DFT results

[r²SCAN] GaTaHf [Fmmm, #69]: electric field gradient Vzz at Hf = 12.8 ×10²¹ V/m², EFG asymmetry parameter η at the Hf site = 0.99, absolute value of eQV_zz/h at the hafnium nucleus = 1042 MHz, Hf NQR frequency ν_NQR (highest line) = 200 MHz, electric field gradient Vzz at Ta = -4.65 ×10²¹ V/m², EFG asymmetry parameter η at the Ta site = 0.43
[PBEsol+SOC] ScZr3N4 [Pm-3m]: average volume per atom = 11.6 Å^3/atom
[PBEsol] NbNaO₂ [R-3m, #166]: B0 = 147 GPa
[r2SCAN+U] CrNiMg₁₄O₁₆ [Pmmm, #47]: conduction-band effective mass = 2.80 m0
[r²SCAN] AlScCa [P6₃/mmc, #194]: electric field gradient Vzz at Ca = 0.04 ×10²¹ V/m², electric field gradient Vzz at Sc = 0.64 ×10²¹ V/m², EFG asymmetry parameter η at the Sc site = 0.00, absolute value of eQV_zz/h at the scandium nucleus = 3.41 MHz, Sc NQR frequency ν_NQR (highest line) = 0.730 MHz, electric field gradient Vzz at Al = 1.53 ×10²¹ V/m²
[PBE0] wurtzite beryllia, B_Be-Hᵢ complex (remark: B_Be–H_i(-4) may not be converged): pairing energy ((B_Be–Hᵢ)[4-] from B_Be[3-] + Hᵢ[-], > 0 is attractive) = 0.70 eV
[HSE06 with spin–orbit coupling] InP–In₀.₅Ga₀.₅As₀.₈₇₅P₀.₁₂₅ heterointerface, pseudomorphic on InP(001): conduction band offset ΔEc (positive if lower in InP) = -0.225 eV, valence band offset ΔEv (positive if lower in In₀.₅Ga₀.₅As₀.₈₇₅P₀.₁₂₅) = -0.412 eV, computed energy gap of InP = 1.384 eV, computed energy gap of In₀.₅Ga₀.₅As₀.₈₇₅P₀.₁₂₅ = 0.747 eV
[PBEsol] Al₃WTi₂ [P-3m1, #164]: frequency of the lowest Γ-point optical mode (negative values denote imaginary frequencies) = 136.1 cm^-1, phonon-limited basal-plane resistivity at 300 K = 45.79 μΩ cm, c-axis resistivity due to electron-phonon scattering at 300 K = 14.73 μΩ cm, e-ph coupling constant = 0.251, 300 K electron mean free path = 8.802 nm
[r2SCAN+U] FeVO₄·H₂O [P-1, #2] (remark: without LO-TO splitting): maximum zone-center phonon frequency (no LO-TO splitting) = 3563 cm^-1
[r2SCAN+rVV10] Ga₂SrB₂O₇ [Cmcm, #63], (110)-oriented surface: surface energy per unit area = 1.16 J/m2
[r2SCAN+U] CoMn2V3(PO4)6 [P1]: largest spin magnetic moment in an atom-centered sphere = 4.35 Bohr magnetons
[r2SCAN+rVV10 with HSE06 band edges] AuRbSe [Cmcm, #63], point defect V_Rb, optimal growth conditions for forming the defect (remark: further charges may be stable): defect formation energy with EF halfway between the VBM and CBM = 0.16 eV
[r²SCAN] BiLaO₂S [P2₁/m, #11]: electron polaron coupling constant α = 2.47, polaron binding energy E_pol (electron) = 115 meV, electron polaron effective mass = 1.8 m0, valence-band Fröhlich constant = 3.08, binding energy of the hole polaron = 144 meV, mean longitudinal optical phonon energy = 45 meV
[r²SCAN] Bi2MnS4 [C2/m], (31-2) surface, ending in S over Bi, S and BiS2, from the bulk band edges: surface electron affinity χ = 3.46 eV
[r2SCAN+U] CoAgFr₂F₆ [Immm, #71]: splitting between the top valence band and the next same-spin band = 0.01 eV
[r²SCAN] ordered Mg₃In₀.₅Al₀.₅ [P4/mmm, #123]: G-modulus = 24.6 GPa, Young modulus = 62.7 GPa, Poisson's ratio σ = 0.28, crystal density = 2.78 g/cm³, incompressibility K = 46.5 GPa, universal anisotropy index A^U = 0.10
[r²SCAN] Y₆C₃Te₂ [C2/m, #12]: mean Bader effective charge QB of Y = 1.69 e, mean Bader effective charge QB of C = -2.40 e, mean Bader effective charge QB of Te = -1.46 e
[r2SCAN with HSE06 band edges] AlY₃O₆ [Cmc2₁, #36], point defect Cl_O, site at 0 0.45 0.71, multiplicity 4, Wyckoff letter a: ZPL position for hole capture by a center of charge 0 = 5.12 eV, relaxation energy for hole capture in charge state 0 = 1.41 eV, average phonon energy ⟨ħω⟩ for hole trapping at a defect of charge 0 = 63 meV, lower-bound Huang-Rhys factor for capture of a hole by the defect with charge 0 = 22.5, classical nonradiative hole-trapping barrier (defect charge 0 before capture) = 2.44 eV, luminescence band maximum for radiative capture of a hole by the defect with charge 0 = 3.71 eV
[HSE06+BSE] β-NaFeO2-type zinc germanium nitride: real part of the complex refractive index at 589 nm with excitonic effects = 2.445 [experiment: ZnGeN2 (Pna21): refractive index = 2.34 (film, at 632.8 nm, in the basal plane, TM guided mode, assumed to be n_y)]
[r2SCAN+rVV10] Au (001)/IrO₂ (100): separation work = 1.53 J/m2, W_adh (upper limit 2 × metal surface energy) = 1.53 J/m2, θc = 84 °, interface distance d_int = 1.68 angstrom
[r²SCAN] Zn₄FeSc [F-43m, #216]: interband imaginary permittivity ε″ at 3 eV = 16, interband imaginary permittivity ε″ at 5 eV = 11
[PBEsol] CrTa₇ [Cmmm, #65]: frequency of the lowest Γ-point optical mode (negative values denote imaginary frequencies) = 90.07 cm^-1
[r²SCAN] GaAuMg₂Se₄ [I-42m, #121]: computed band gap = 1.35 eV
[r²SCAN] Cr₂NiAg₂Se₆ [C2/m, #12]: N(EF) = 0.14 per eV per atom